DFT results

According to r2SCAN, Sc6CoIn2 [P-62m, no. 189] has an imaginary part of the interband dielectric function at 0.5 eV of 39, an imaginary part of the interband dielectric function at 0.75 eV of 23, an imaginary part of the interband dielectric function at 1 eV of 27, an imaginary part of the interband dielectric function at 1.25 eV of 22, an imaginary part of the interband dielectric function at 1.5 eV of 20 and an imaginary part of the interband dielectric function at 2 eV of 15. At the r²SCAN+rVV10 level, Ba4IrAuI2 [P2/m, no. 10] shows an imaginary part of the interband dielectric function at 3 eV of 5.4 and an imaginary part of the interband dielectric function at 5 eV of 5.3. At the r2SCAN level, Sr2Rh3As4 [P4mm, no. 99] shows an imaginary part of the interband dielectric function at 3 eV of 7.9 and an imaginary part of the interband dielectric function at 5 eV of 6.5. At the r2SCAN level, ScTi2Ir9 [P4/mmm, no. 123] shows an imaginary part of the interband dielectric function at 0.5 eV of 61, an imaginary part of the interband dielectric function at 0.75 eV of 43, an imaginary part of the interband dielectric function at 1 eV of 37, an imaginary part of the interband dielectric function at 1.25 eV of 43, an imaginary part of the interband dielectric function at 1.5 eV of 23 and an imaginary part of the interband dielectric function at 2 eV of 29. According to r2SCAN, LuRhPo [F-43m, no. 216] has an imaginary part of the interband dielectric function at 0.5 eV of 12, an imaginary part of the interband dielectric function at 0.75 eV of 8.7, an imaginary part of the interband dielectric function at 1 eV of 7.8, an imaginary part of the interband dielectric function at 1.25 eV of 9.6, an imaginary part of the interband dielectric function at 1.5 eV of 9.7 and an imaginary part of the interband dielectric function at 2 eV of 12. According to r2SCAN, Y3Ni4Ge4 [Immm, no. 71] has an imaginary part of the interband dielectric function at 3 eV of 7.9 and an imaginary part of the interband dielectric function at 5 eV of 8.5. At the r2SCAN level, LaNiRhIn [Pmma, no. 51] shows an imaginary part of the interband dielectric function at 3 eV of 13 and an imaginary part of the interband dielectric function at 5 eV of 6.9. At the r2SCAN level, Ba3Zn3Bi [P63/m, no. 176] shows an imaginary part of the interband dielectric function at 3 eV of 9.1 and an imaginary part of the interband dielectric function at 5 eV of 4.7. At the r2SCAN level, CaNiCu2Ga4 [R-3m, no. 166] shows an imaginary part of the interband dielectric function at 0.5 eV of 35, an imaginary part of the interband dielectric function at 0.75 eV of 26, an imaginary part of the interband dielectric function at 1 eV of 31, an imaginary part of the interband dielectric function at 1.25 eV of 24, an imaginary part of the interband dielectric function at 1.5 eV of 15 and an imaginary part of the interband dielectric function at 2 eV of 11. According to r2SCAN, CaPd4 [Imma, no. 74] has an imaginary part of the interband dielectric function at 3 eV of 10 and an imaginary part of the interband dielectric function at 5 eV of 5.7. At the r2SCAN level, Pd2Au5Zn5 [C2/m] shows an imaginary part of the interband dielectric function at 3 eV of 9.3 and an imaginary part of the interband dielectric function at 5 eV of 5.4. According to r2SCAN, Sr2IrGa7 [P-4m2] has an imaginary part of the interband dielectric function at 0.5 eV of 69, an imaginary part of the interband dielectric function at 0.75 eV of 33, an imaginary part of the interband dielectric function at 1 eV of 23, an imaginary part of the interband dielectric function at 1.25 eV of 17, an imaginary part of the interband dielectric function at 1.5 eV of 14 and an imaginary part of the interband dielectric function at 2 eV of 30. According to r2SCAN, Ru4CuGa5 [P4/mmm, no. 123] has an imaginary part of the interband dielectric function at 3 eV of 13 and an imaginary part of the interband dielectric function at 5 eV of 8.2. According to r2SCAN, YAcCo4B4 [P4/mmm, no. 123] has an imaginary part of the interband dielectric function at 0.5 eV of 59, an imaginary part of the interband dielectric function at 0.75 eV of 35, an imaginary part of the interband dielectric function at 1 eV of 30, an imaginary part of the interband dielectric function at 1.25 eV of 24, an imaginary part of the interband dielectric function at 1.5 eV of 23 and an imaginary part of the interband dielectric function at 2 eV of 16. At the r2SCAN level, La3Fe [P-1, no. 2] shows an imaginary part of the interband dielectric function at 0.5 eV of 67, an imaginary part of the interband dielectric function at 0.75 eV of 49, an imaginary part of the interband dielectric function at 1 eV of 36, an imaginary part of the interband dielectric function at 1.25 eV of 30, an imaginary part of the interband dielectric function at 1.5 eV of 25 and an imaginary part of the interband dielectric function at 2 eV of 22. At the r2SCAN level, ZrTc2 [P63/mmc] shows an imaginary part of the interband dielectric function at 3 eV of 24 and an imaginary part of the interband dielectric function at 5 eV of 14. According to r2SCAN, Nb6InGa [R-3] has an imaginary part of the interband dielectric function at 3 eV of 22 and an imaginary part of the interband dielectric function at 5 eV of 9.5. According to r2SCAN, Sc4IrAu3 [P4/mmm, no. 123] has an imaginary part of the interband dielectric function at 0.5 eV of 39, an imaginary part of the interband dielectric function at 0.75 eV of 20, an imaginary part of the interband dielectric function at 1 eV of 14, an imaginary part of the interband dielectric function at 1.25 eV of 9.8, an imaginary part of the interband dielectric function at 1.5 eV of 8.4 and an imaginary part of the interband dielectric function at 2 eV of 5.6. At the r²SCAN+rVV10 level, Ba2BiAs2 [Cmmm, no. 65] shows an imaginary part of the interband dielectric function at 0.5 eV of 7.6, an imaginary part of the interband dielectric function at 0.75 eV of 7.2, an imaginary part of the interband dielectric function at 1 eV of 6.6, an imaginary part of the interband dielectric function at 1.25 eV of 6.4, an imaginary part of the interband dielectric function at 1.5 eV of 7.2 and an imaginary part of the interband dielectric function at 2 eV of 13. According to r2SCAN, Y2InSi [P21/m, no. 11] has an imaginary part of the interband dielectric function at 3 eV of 12 and an imaginary part of the interband dielectric function at 5 eV of 9.4. At the r2SCAN level, Sc2AgAl2 [C2/m, no. 12] shows an imaginary part of the interband dielectric function at 3 eV of 9.0 and an imaginary part of the interband dielectric function at 5 eV of 10. According to r2SCAN, Rh2Se3 [R-3c, no. 167] has an imaginary part of the interband dielectric function at 3 eV of 18 and an imaginary part of the interband dielectric function at 5 eV of 4.9. At the r2SCAN level, Ta4VMo5 [P4/mmm, no. 123] shows an imaginary part of the interband dielectric function at 3 eV of 20 and an imaginary part of the interband dielectric function at 5 eV of 17. At the r2SCAN level, Pt5In3 [Cmmm, no. 65] shows an imaginary part of the interband dielectric function at 3 eV of 11 and an imaginary part of the interband dielectric function at 5 eV of 7.0. According to r2SCAN, Sr2Ag4GaAl3 [P-4m2, no. 115] has an imaginary part of the interband dielectric function at 3 eV of 3.6 and an imaginary part of the interband dielectric function at 5 eV of 4.0. At the r2SCAN level, YThPd2 [Amm2, no. 38] shows an imaginary part of the interband dielectric function at 3 eV of 10 and an imaginary part of the interband dielectric function at 5 eV of 9.9. According to r²SCAN+rVV10, AuNb2Se4 [P3m1, no. 156] has an imaginary part of the interband dielectric function at 0.5 eV of 0.13, an imaginary part of the interband dielectric function at 0.75 eV of 1.2, an imaginary part of the interband dielectric function at 1 eV of 2.7, an imaginary part of the interband dielectric function at 1.25 eV of 7.2, an imaginary part of the interband dielectric function at 1.5 eV of 5.4 and an imaginary part of the interband dielectric function at 2 eV of 6.6. According to r2SCAN, CaSc3Al8 [R3m, no. 160] has an imaginary part of the interband dielectric function at 3 eV of 14 and an imaginary part of the interband dielectric function at 5 eV of 8.3. At the r2SCAN level, SrNi3Cu9 [C2/m, no. 12] shows an imaginary part of the interband dielectric function at 0.5 eV of 82, an imaginary part of the interband dielectric function at 0.75 eV of 57, an imaginary part of the interband dielectric function at 1 eV of 40, an imaginary part of the interband dielectric function at 1.25 eV of 26, an imaginary part of the interband dielectric function at 1.5 eV of 22 and an imaginary part of the interband dielectric function at 2 eV of 17. According to r2SCAN, CaMg6Ga6 [Immm, no. 71] has an imaginary part of the interband dielectric function at 3 eV of 10 and an imaginary part of the interband dielectric function at 5 eV of 2.5. According to r2SCAN, NiPd2Sb4 [C2/m, no. 12] has an imaginary part of the interband dielectric function at 0.5 eV of 99, an imaginary part of the interband dielectric function at 0.75 eV of 59, an imaginary part of the interband dielectric function at 1 eV of 39, an imaginary part of the interband dielectric function at 1.25 eV of 31, an imaginary part of the interband dielectric function at 1.5 eV of 29 and an imaginary part of the interband dielectric function at 2 eV of 25. According to r²SCAN+rVV10, Y8GeSb4Se3 [R-3m, no. 166] has an imaginary part of the interband dielectric function at 0.5 eV of 5.3, an imaginary part of the interband dielectric function at 0.75 eV of 1.8, an imaginary part of the interband dielectric function at 1 eV of 4.1, an imaginary part of the interband dielectric function at 1.25 eV of 7.9, an imaginary part of the interband dielectric function at 1.5 eV of 7.3 and an imaginary part of the interband dielectric function at 2 eV of 8.5.